Computed values

RbNaPdF6 (P312) by DFT-r2SCAN → energy above hull 24 meV/atom, cohesive energy 3.52 eV/atom, density 3.35 g/cm³
Al2AmCl8 (P2/c) by r²SCAN+rVV10 → energy above hull 1 meV/atom, cohesive energy 3.93 eV/atom, density 3.27 g/cm³, formation energy with spin-orbit coupling -2.034 eV/atom
FeV3Sb2(PO4)6 (P1) by r²SCAN+U → energy above hull 50 meV/atom, density 3.59 g/cm³, formation energy with spin-orbit coupling -2.308 eV/atom
PbSiTe3 (C2/m) by r²SCAN+rVV10 → energy above hull 56 meV/atom, cohesive energy 3.28 eV/atom, density 5.99 g/cm³, formation energy with spin-orbit coupling -0.152 eV/atom
Rb2ZnF5 (P4/mmm) by DFT-r2SCAN → energy above hull 0.0 meV/atom, cohesive energy 3.47 eV/atom, density 3.75 g/cm³
C14H18N2OS (P-1) by r²SCAN+rVV10 → energy above hull 126 meV/atom, cohesive energy 4.75 eV/atom, density 1.37 g/cm³
Cs3La2CeTe6 (C2/m) by r²SCAN+rVV10 → energy above hull 0.0 meV/atom, cohesive energy 4.25 eV/atom, density 5.14 g/cm³, formation energy with spin-orbit coupling -1.727 eV/atom
Ca9O2F14 (P-3) by DFT-r2SCAN → energy above hull 44 meV/atom, cohesive energy 5.51 eV/atom, density 3.01 g/cm³
GeSi3 (P-4m2) by DFT-r2SCAN → energy above hull 8 meV/atom, cohesive energy 4.46 eV/atom, density 3.14 g/cm³
ytterbium orthoborate (R-3c) by DFT-r2SCAN → energy above hull 35 meV/atom, cohesive energy 6.46 eV/atom, density 6.75 g/cm³, formation energy with spin-orbit coupling -3.140 eV/atom
SrCaCd2O4 (Cmmm) by DFT-r2SCAN → energy above hull 29 meV/atom, cohesive energy 4.33 eV/atom, density 6.11 g/cm³
RbCr3S5 (C2/m) by DFT-r2SCAN → energy above hull 0.0 meV/atom, cohesive energy 4.07 eV/atom, density 3.78 g/cm³